First-principles data

Within r²SCAN, tetragonal La2MgZn3Ge4 in P-4m2 is found to have a mean net atomic charge of La from Bader analysis of 1.50 e, a mean net atomic charge of Mg from Bader analysis of 1.54 e, a mean net atomic charge of Zn from Bader analysis of 0.02 e and a mean net atomic charge of Ge from Bader analysis of -1.15 e. Within r2SCAN+rVV10, Sr3Ac2UP6 in C2/m is found to have a mean net atomic charge of Sr from Bader analysis of 1.44 e, a mean net atomic charge of Ac from Bader analysis of 1.85 e, a mean net atomic charge of U from Bader analysis of 1.86 e and a mean net atomic charge of P from Bader analysis of -1.65 e. monoclinic Cs2ZrBr4F2 in C2/m was studied in r2SCAN+rVV10, where its mean net atomic charge of Cs from Bader analysis equals 0.87 e, its mean net atomic charge of Zr from Bader analysis equals 2.52 e, its mean net atomic charge of Br from Bader analysis equals -0.69 e and its mean net atomic charge of F from Bader analysis equals -0.76 e. Within r2SCAN+rVV10, Nb3Te5 in P1 is found to have a mean net atomic charge of Nb from Bader analysis of 1.13 e and a mean net atomic charge of Te from Bader analysis of -0.68 e. Within r2SCAN+rVV10, Cs2PdBr3F in Amm2 is found to have a mean net atomic charge of Cs from Bader analysis of 0.86 e, a mean net atomic charge of Pd from Bader analysis of 0.57 e, a mean net atomic charge of Br from Bader analysis of -0.51 e and a mean net atomic charge of F from Bader analysis of -0.75 e. Within r²SCAN, SrHfPt in P4/nmm is found to have a mean net atomic charge of Sr from Bader analysis of 1.29 e, a mean net atomic charge of Hf from Bader analysis of 1.44 e and a mean net atomic charge of Pt from Bader analysis of -2.72 e. Within r²SCAN, Li3TbBi2 in P-3m1 is found to have a mean net atomic charge of Li from Bader analysis of 0.86 e, a mean net atomic charge of Tb from Bader analysis of 1.61 e and a mean net atomic charge of Bi from Bader analysis of -2.09 e. LaY2Pd in P4/mmm was studied in r²SCAN, where its mean net atomic charge of La from Bader analysis equals -0.22 e, its mean net atomic charge of Y from Bader analysis equals 1.12 e and its mean net atomic charge of Pd from Bader analysis equals -2.02 e. Within r²SCAN, Sr4Au3Al in Pmm2 is found to have a mean net atomic charge of Sr from Bader analysis of 1.31 e, a mean net atomic charge of Au from Bader analysis of -1.66 e and a mean net atomic charge of Al from Bader analysis of -0.29 e. Within r²SCAN, monoclinic Fe2Pd5Pt5 in C2/m is found to have a mean net atomic charge of Fe from Bader analysis of 0.98 e, a mean net atomic charge of Pd from Bader analysis of -0.03 e and a mean net atomic charge of Pt from Bader analysis of -0.36 e. La2RhZn3 in Pmm2 was studied in r²SCAN, where its mean net atomic charge of La from Bader analysis equals 1.41 e, its mean net atomic charge of Rh from Bader analysis equals -1.29 e and its mean net atomic charge of Zn from Bader analysis equals -0.51 e. orthorhombic Mg2PaN3 in Immm was studied in r²SCAN, where its mean net atomic charge of Mg from Bader analysis equals 1.71 e, its mean net atomic charge of Pa from Bader analysis equals 2.50 e and its mean net atomic charge of N from Bader analysis equals -1.97 e. Within r²SCAN, orthorhombic Sc4MgCu3 in Pmmm is found to have a mean net atomic charge of Sc from Bader analysis of 1.37 e, a mean net atomic charge of Mg from Bader analysis of 1.03 e and a mean net atomic charge of Cu from Bader analysis of -1.93 e. tetragonal AgHg2BSe4 in I-4 was studied in r2SCAN+rVV10, where its mean net atomic charge of Ag from Bader analysis equals 0.31 e, its mean net atomic charge of Hg from Bader analysis equals 0.43 e, its mean net atomic charge of B from Bader analysis equals 0.85 e and its mean net atomic charge of Se from Bader analysis equals -0.50 e. Within r2SCAN+rVV10, monoclinic Sr3La2UAs6 in C2/m is found to have a mean net atomic charge of Sr from Bader analysis of 1.43 e, a mean net atomic charge of La from Bader analysis of 1.67 e, a mean net atomic charge of U from Bader analysis of 1.76 e and a mean net atomic charge of As from Bader analysis of -1.56 e. AgCuSe3 in C2/c was studied in r²SCAN, where its mean net atomic charge of Ag from Bader analysis equals 0.40 e, its mean net atomic charge of Cu from Bader analysis equals 0.44 e and its mean net atomic charge of Se from Bader analysis equals -0.28 e. monoclinic Ga6Al5 in C2/m was studied in r²SCAN, where its mean net atomic charge of Ga from Bader analysis equals -0.55 e and its mean net atomic charge of Al from Bader analysis equals 0.66 e. hexagonal Ca3AuAl3Si2 in P-62m was studied in r²SCAN, where its mean net atomic charge of Ca from Bader analysis equals 1.33 e, its mean net atomic charge of Au from Bader analysis equals -3.01 e, its mean net atomic charge of Al from Bader analysis equals 1.18 e and its mean net atomic charge of Si from Bader analysis equals -2.26 e. Hf2Pd2In in P4/mbm was studied in r²SCAN, where its mean net atomic charge of Hf from Bader analysis equals 1.68 e, its mean net atomic charge of Pd from Bader analysis equals -1.55 e and its mean net atomic charge of In from Bader analysis equals -0.26 e. YRh2Zn2 in P4/mbm was studied in r²SCAN, where its mean net atomic charge of Y from Bader analysis equals 1.60 e, its mean net atomic charge of Rh from Bader analysis equals -0.94 e and its mean net atomic charge of Zn from Bader analysis equals 0.14 e. Within r²SCAN, MnFe3Te4 in Cm is found to have a mean net atomic charge of Mn from Bader analysis of 0.76 e, a mean net atomic charge of Fe from Bader analysis of 0.66 e and a mean net atomic charge of Te from Bader analysis of -0.68 e. tetragonal BaRh4Sb2O12 in I4/m was studied in r²SCAN, where its mean net atomic charge of Ba from Bader analysis equals 1.71 e, its mean net atomic charge of Rh from Bader analysis equals 1.41 e, its mean net atomic charge of Sb from Bader analysis equals 2.96 e and its mean net atomic charge of O from Bader analysis equals -1.10 e. tetragonal Y5Pd4Au in P4/mmm was studied in r²SCAN, where its mean net atomic charge of Y from Bader analysis equals 1.67 e, its mean net atomic charge of Pd from Bader analysis equals -1.66 e and its mean net atomic charge of Au from Bader analysis equals -1.70 e. Within r²SCAN, hexagonal Mg6PtIn2 in P-62m is found to have a mean net atomic charge of Mg from Bader analysis of 1.46 e, a mean net atomic charge of Pt from Bader analysis of -4.01 e and a mean net atomic charge of In from Bader analysis of -2.37 e.